First-principles data

Within r2SCAN, MoFeNi2 (space group I4/mmm) is found to have a distance to the convex hull of 149 meV per atom, a cohesion energy of 4.84 eV atom⁻¹, a DOS at EF of 0.69 per eV per atom, a γ_bare of 6.52 mJ/(mol K²) and a crystal density of 9.34 g/cm3.